{"formula": "NASICON-type AgHf2(PO4)3", "xc": "r²SCAN", "incompressibility K [GPa]": 124}
{"formula": "C7H6AgN5", "sg": "P21/c", "xc": "r²SCAN+rVV10", "incompressibility K [GPa]": 19.2}
{"formula": "Sr8NiPd2", "sg": "C2/m", "xc": "r²SCAN+rVV10", "incompressibility K [GPa]": 15.8}
{"formula": "V2CS", "sg": "P63/mmc", "xc": "r²SCAN", "incompressibility K [GPa]": 171}